DFT results

ordered Hf₀.₅Ti₀.₅Fe (Fm-3m, cubic) / r2SCAN meta-GGA / G-modulus: 104 GPa / elastic modulus: 265 GPa / Poisson's ratio: 0.27 / theoretical density: 10 g/cm³ / bulk modulus: 192 GPa / universal elastic anisotropy index: 0.43
CaMg₃₀TiO₃₂ (P4/mmm, tetragonal) / r2SCAN+U / shortest Mg–O distance: 2.01 Å / shortest Ti–O distance: 2.14 Å / shortest Ca–O distance: 2.22 Å
Ge₂AsTe₃ (Immm, orthorhombic) / r2SCAN+rVV10 / total magnetic moment per atom: 0.00 Bohr magnetons per atom
Cu(OH)F(100) surface (P2₁/c, monoclinic), H-terminated, with F beneath, from the bulk band edges / r2SCAN+rVV10 / E_vac − E_VBM: 5.51 eV
Sc2Rh4ZnIn (P4/mmm) / r2SCAN meta-GGA / intensity reflection coefficient at 450 nm: 43 % / intensity reflection coefficient at 550 nm: 42 % / intensity reflection coefficient at 633 nm: 58 % / intensity reflection coefficient at 650 nm: 58 %
ScGaAl₂N₄ (Cm, monoclinic) / r2SCAN meta-GGA / unit cell dimension a: 11.77 Å / lattice parameter b: 3.223 Å / lattice parameter c: 5.582 Å / theoretical density: 4.002 g/cm³ / nearest-neighbor distance averaged over all atoms: 1.919 Å / β (conventional cell): 118.3 deg
Mn₂FeGa (P4/mmm, tetragonal) / r2SCAN meta-GGA / incompressibility: 98 GPa
Sr(BrO3)2·H2O (C2/c) / r2SCAN meta-GGA / frequency of the strongest IR mode: 3639 cm-1 / IIR of the strongest band: 1408 km/mol / total infrared intensity: 5942 km/mol / max. polar LO freq.: 3659 cm-1
Zr₆NO (R-3, rhombohedral), S_N, 1 out of 4 / HSE06 hybrid DFT / substitutional energy: 0.70 eV
Ba₃Rh₄Ge₄ (I-43m, cubic) / r2SCAN meta-GGA / number of 5p electrons per barium atom in filled states: 5.9 / DOS-weighted average of E − EF over occupied Ba 5p states: -13.46 eV / number of 4d electrons per rhodium atom in filled states: 8.4 / DOS-weighted average of E − EF over occupied Rh 4d states: -2.48 eV / number of 4s electrons per germanium atom in filled states: 1.6 / DOS-weighted average of E − EF over occupied Ge 4s states: -8.56 eV
Cs₂MoI₃Br₃ (P-3m1, trigonal), ε_biax = +2% in the (0001) plane / rMGGAC (remark: doubtful) / largest atomic spin magnetic moment: 1.828 μB
BaAsSe₃ (P2₁/c, monoclinic), P_Se, 4e site (0.36, 0.5, 0.27) / r2SCAN+rVV10 with HSE06 band edges / acceptor ionization energy (0/-1): 1.24 eV / (0/-1) charge transition level below the CBM: 1.18 eV
LaTiO2N (I212121) / HSE06 hybrid DFT / calculated bandgap: 2.29 eV
UIrGe (Pnma, orthorhombic) / r2SCAN meta-GGA / incompressibility: 155 GPa
Li3MnPu2Se6 (C2/m) / r2SCAN meta-GGA / total magnetic moment per atom: 1.17 Bohr magnetons per atom
K₃Y₂NpTe₆ (C2/m, monoclinic) / r2SCAN+rVV10 shifted to the HSE06 gap / calculated absorption threshold measured from the band-gap energy: 0.64 eV / α at 589 nm (direct transitions only): 0.00 per μm / theoretical maximum power conversion efficiency of a 0.5 μm thick solar cell from direct absorption: 11.6 %